Simulation summary

chalcopyrite BeGeP₂, Ge self-interstitial (Geᵢ) by r²SCAN with HSE06 band edges (remark: further charges may be stable) → transition level above valence band (+2/0) 0.84 eV, transition level below conduction band (+2/0) 0.78 eV
Ag3VSe3S (R3m), F on S's site by r²SCAN+rVV10 with HSE06 band edges → transition level above valence band (+1/0) 0.10 eV, transition level below conduction band (+1/0) 1.45 eV, transition level above valence band (0/-1) 1.41 eV, transition level below conduction band (0/-1) 0.14 eV
silicon, substitutional Al next to O at an interstitial site (Al_Si–Oᵢ) by DFT-r2SCAN → transition level above valence band (+1/-1) -0.02 eV
cuspidine (Ca₄Si₂O₇F₂), H at an interstitial site (Hᵢ) by r²SCAN with HSE06 band edges → transition level above valence band (+1/-1) 4.17 eV, transition level below conduction band (+1/-1) 2.29 eV
Pb2B2O5 (P1), B vacancy, site 1a at 0.49 0.86 0.39 by r²SCAN with HSE06 band edges (remark: further charges may be stable) → transition level above valence band (+2/+1) 0.57 eV, transition level below conduction band (+2/+1) 3.19 eV, transition level above valence band (+1/-1) 1.46 eV, transition level below conduction band (+1/-1) 2.31 eV, transition level above valence band (-1/-3) 1.61 eV, transition level below conduction band (-1/-3) 2.15 eV
Cu2SiSe3 (Cc), interstitial H by DD-RSH-CAM → transition level above valence band (+1/-1) 0.63 eV, transition level below conduction band (+1/-1) 1.16 eV
double perovskite Sr₂InTaO₆, Ni at the Ta position (Ni_Ta) by DFT-HSE06 → transition level above valence band (+2/-1) 0.93 eV, transition level below conduction band (+2/-1) 4.92 eV, transition level above valence band (-1/-2) 2.18 eV, transition level below conduction band (-1/-2) 3.67 eV, transition level above valence band (-2/-3) 2.48 eV, transition level below conduction band (-2/-3) 3.36 eV
alpha-Al2O3 (R-3c), interstitial H next to interstitial H by DFT-HSE06 (remark: a lower state of H_i–H_i(+3) may be missing) → transition level above valence band (+3/+2) 0.19 eV, transition level below conduction band (+3/+2) 7.91 eV
strontium copper indium sulfide (SrCuInS₃) (P2₁/m, No. 11), Sn at the In position (Sn_In) by DFT-HSE06 (remark: further charges may be stable) → transition level above valence band (+1/-1) 0.78 eV, transition level below conduction band (+1/-1) 0.88 eV
tungsten molybdenum selenide (W₇MoSe₁₆) (P-6m2, No. 187), missing Se atom (v_Se), Wyck. 6n, x/a = 0.5, y/b = 0.5, z/c = 0.37 by DFT-HSE06 → transition level above valence band (0/-1) 1.02 eV, transition level below conduction band (0/-1) 0.47 eV
Ag₂BeSiS₄ (I-4, No. 82), H at an interstitial site (Hᵢ) by r²SCAN with HSE06 band edges → transition level above valence band (+1/-1) 1.82 eV, transition level below conduction band (+1/-1) 1.56 eV
C₄H₆AgN₃ (I-42d, No. 122), missing N atom (v_N) by DFT-HSE06 → transition level above valence band (+1/0) 1.08 eV, transition level below conduction band (+1/0) 3.20 eV, transition level above valence band (0/-1) 3.01 eV, transition level below conduction band (0/-1) 1.27 eV
TiSn3O8 (Immm), Sb on Sn's site, site 2b at 0 0.5 0.5 by DFT-HSE06 (remark: further charges may be stable) → transition level above valence band (+1/0) 3.08 eV, transition level below conduction band (+1/0) 0.70 eV, transition level above valence band (0/-1) 3.72 eV, transition level below conduction band (0/-1) 0.06 eV
Sc₂GeTe₄ (C2/m, No. 12), Mg at the Sc position (Mg_Sc) by DFT-HSE06 → transition level above valence band (0/-1) 0.00 eV, transition level below conduction band (0/-1) 0.80 eV
zinc-blende SiGe, C at the Si position next to F at an interstitial site (C_Si–Fᵢ), ordered alloy structure by DFT-HSE06 (remark: C_Si–F_i(+1) can rearrange into a lower defect; C_Si–F_i(-1) can rearrange into a lower defect) → transition level above valence band (+1/-1) 0.63 eV, transition level below conduction band (+1/-1) 0.46 eV
LuYO₂(O₂) (Cm, No. 8), Cl at the O position (Cl_O), Wyckoff position 2a (0.59, 0, 0.78) by DFT-HSE06 → transition level above valence band (+1/0) 2.35 eV, transition level below conduction band (+1/0) 3.51 eV, transition level above valence band (0/-1) 2.66 eV, transition level below conduction band (0/-1) 3.19 eV